Calculated properties

1. amorphous Zr12Hf11Si10.3O66.7: r2SCAN+rVV10 (remark: a learned potential made the glass) density 5.670 g/cm³, Young's modulus 102.639 GPa, mean coordination of the cations 5.485, mean bond length 1.996 Å, formation energy -3.431 eV/atom
2. YIrZn2 (space group Cmcm): r2SCAN density 9.52 g/cm³, energy above competing phases 58 meV/atom, cohesive energy 4.11 eV/atom, states at Fermi level 0.52 per eV per atom
3. K2CaI4 (space group C2/m): PBEsol density 3.647 g/cm³, mean distance to the nearest neighbour 3.220 Å, lattice constant a 15.02 Å, lattice constant b 4.534 Å, lattice constant c 9.646 Å, β of the conventional cell 119.8 °
4. Mn3TcB4 (space group Cmc21): r2SCAN density 7.10 g/cm³, energy above competing phases 0 meV/atom, cohesive energy 5.54 eV/atom, states at Fermi level 0.29 per eV per atom
5. amorphous Hf84Al16 oxide: r2SCAN+rVV10 (remark: a learned potential made the glass) density 8.78 g/cm³
6. Y8Ru3Pt21 (space group Fm-3m): r2SCAN density 15.49 g/cm³, energy above competing phases 92 meV/atom, cohesive energy 6.26 eV/atom, states at Fermi level 0.55 per eV per atom
7. Si2H6Zn (space group P21/c): r2SCAN+D3(BJ) density 1.861 g/cm³, mean distance to the nearest neighbour 1.589 Å, lattice constant a 4.388 Å, lattice constant b 7.556 Å, lattice constant c 7.793 Å, β of the conventional cell 118.2 °
8. PtSr8Si2O14 (space group C2): r2SCAN density 5.35 g/cm³, energy above competing phases 3 meV/atom, cohesive energy 5.70 eV/atom
9. Ti3TeSe (space group Cmcm): r2SCAN+D3(BJ) density 5.716 g/cm³, mean distance to the nearest neighbour 2.637 Å, lattice constant a 4.827 Å, lattice constant b 17.40 Å, lattice constant c 4.844 Å, mean distance from the Ti site to its first shell of neighbours 2.913 Å
10. WV2O7 (space group P21/c): r2SCAN+U+rVV10 density 6.14 g/cm³, energy above competing phases 38 meV/atom [experimental value: WV2O7 (monoclinic, C2): density 5.41 g/cm³ (directly measured, not X-ray)]
11. Mn2ZnSiS5 (space group P21/c): r2SCAN+rVV10 density 3.47 g/cm³, energy above competing phases 80 meV/atom, cohesive energy 4.10 eV/atom
12. Tl3AlCl6 (space group Cmc21): r2SCAN+rVV10 density 4.40 g/cm³, energy above competing phases 46 meV/atom, cohesive energy 3.33 eV/atom
13. ScCu2YS4 (space group Pm): r2SCAN density 4.22 g/cm³, energy above competing phases 17 meV/atom, cohesive energy 5.01 eV/atom
14. SrLa2GeO6 (space group P21/c), no spin: r2SCAN+U density 6.40 g/cm³
15. BeZn6HgTe8 (space group P-42m): r2SCAN+rVV10 density 6.00 g/cm³, energy above competing phases 8 meV/atom, cohesive energy 2.64 eV/atom
16. Zr4Rh2Te13 (space group C2/m): r2SCAN+rVV10 density 6.59 g/cm³, energy above competing phases 103 meV/atom, cohesive energy 4.31 eV/atom, states at Fermi level 0.35 per eV per atom